First-principles data

Q: What does DFT-PBE give for niobium diarsenide (C2/m)?
A: The unit cell volume (Z = 4) is 221.2 Å³.

Task: estimate the DFT-HSE06 result for Sc3Sb2Te (P-3m1).
Answer: unit cell volume (Z = 1) 151.4 Å³

Task: estimate the r²SCAN+rVV10 result for K2OsBr4Cl2 (C2/m).
Answer: unit cell volume (18 atoms) 506.9 Å³

Q: What does revTPSS give for spinel sodium molybdate?
A: The conventional cell volume (56 atoms) is 765.5 Å³ and the volume per atom is 13.67 Å³.

Q: What does DFT-PBEsol give for ZnLa2SiO6 (P4/mmm)?
A: The volume of the conventional unit cell is 111.5 Å³ and the number of atoms in the cell is 10.

Task: estimate the MACE-MPA-0 (machine-learned potential) result for the cadmium mercury sulfide CdHg4S5 (R3m).
Answer: conventional cell volume (hexagonal axes) 809.3 Å³, number of formula units Z 3 and volume per atom 26.98 Å³

Q: What does DFT-r2SCAN give for YbRuSi3 (I4mm)?
A: The unit cell volume is 167.5 Å³ and the number of atoms in the cell is 10.

Q: What does DFT-r2SCAN give for LiAuB2C2 (P-3m1)?
A: The cell volume V (6 atoms) is 65.27 Å³ and the volume per atom is 10.88 Å³.

Q: What does DFT-r2SCAN give for the strontium hafnium zirconium oxide Sr2HfZrO6 (I4/m)?
A: The conventional cell volume is 276.0 Å³, the number of atoms in the cell is 20 and the volume per atom is 13.80 Å³.

Q: What does r²SCAN-L give for infinite-layer CuCaO2?
A: The conventional cell volume is 46.93 Å³ and the number of atoms in the cell is 4.

Q: What does DFT (LDA) give for Cs2SBr3I3 (R3m)?
A: The unit cell volume (hexagonal axes) is 928.5 Å³ and the number of atoms in the cell is 27.

Q: What does r²SCAN+U give for the cesium lead neptunium chloride CsPbNpCl6 (Imma)?
A: The volume of the conventional unit cell (Z = 4) is 1523 Å³.

Q: What does PBEsol+D3(BJ) give for the indium gallium sulfide InGaS2 (R3m)?
A: The cell volume (hexagonal axes) is 268.7 Å³, the number of formula units Z is 3 and the volume per atom is 22.39 Å³.

Q: What does r²SCAN+D3(BJ) give for W2Se3S (Cm)?
A: The unit cell volume is 480.0 Å³ and the number of atoms in the cell is 24.

Q: What does DFT-PBEsol give for Mg2AuGaSe4 (I-42m)?
A: The conventional cell volume (16 atoms) is 402.9 Å³.

Q: What does DFT-r2SCAN give for the manganese iron gallium nitride MnFe2GaN4 (I-42m)?
A: The cell volume V is 178.7 Å³ and the number of formula units Z is 2.

Q: What does DFT-PBEsol give for YPd (Cmcm)?
A: The cell volume V is 172.7 Å³ and the number of formula units Z is 4.

Q: What does HISS give for ZrIr2In (I4/mmm)?
A: The unit-cell volume (8 atoms) is 134.1 Å³.

Task: estimate the SCAN result for the potassium gold tin sulfide K2Au2SnS4 (P-1).
Answer: cell volume (18 atoms) 490.9 Å³

Task: estimate the HSE06+D3(BJ) result for beta-vanadium pentoxide.
Answer: cell volume (14 atoms) 155.8 Å³

Task: estimate the DFT-PBEsol result for the barium gallium oxide Ba2Ga2O5 (C2/m).
Answer: unit cell volume 266.3 Å³ and number of formula units Z 2

Q: What does r²SCAN+rVV10 give for Pb4SnS5 (R-3m)?
A: The unit cell volume (hexagonal axes) is 774.6 Å³, the number of formula units Z is 3 and the volume per atom is 25.82 Å³.

Q: What does r²SCAN+U give for Ir4PdCu4Ba7O24 (Cmm2)?
A: The cell volume is 1086 Å³ and the number of atoms in the cell is 80.

Q: What does r²SCAN+rVV10 give for CuAu-ordered Ga2SbAs?
A: The unit cell volume (4 atoms) is 101.6 Å³.

Task: estimate the DFT-r2SCAN result for intermetallic LaMg2Sn2 (I4/mmm).
Answer: volume of the conventional unit cell (10 atoms) 267.5 Å³

Task: estimate the DFT-r2SCAN result for the cesium actinium iridium oxide Cs2Ac2IrO7 (R-3c).
Answer: unit cell volume (hexagonal axes) 1268 Å³ and number of formula units Z 6

Q: What does PET-OMat-S (machine-learned potential) give for the sodium indium chloride Na3InCl6 (R3)?
A: The volume of the conventional unit cell (hexagonal axes, 30 atoms) is 784.4 Å³.

Task: estimate the DFT-r2SCAN result for TlGaTe2 (I4/mcm).
Answer: volume of the unit cell (16 atoms) 508.3 Å³ and volume per atom 31.77 Å³

Task: estimate the r²SCAN+rVV10 result for C6H6Cl2FeN2S2 (C2/c).
Answer: cell volume V (76 atoms) 934.8 Å³

Q: What does DFT-r2SCAN give for Mg4Li3NaSb4O16 (C2)?
A: The cell volume is 649.0 Å³ and the number of formula units Z is 2.

Q: What does DFT-r2SCAN give for intermetallic BaCaIrGa (R3m)?
A: The volume of the unit cell (hexagonal axes) is 391.7 Å³ and the number of atoms in the cell is 12.

Task: estimate the DFT-PBEsol result for the tantalum tungsten rhenium phosphide TaWRe2P4 (Amm2).
Answer: unit-cell volume (16 atoms) 229.4 Å³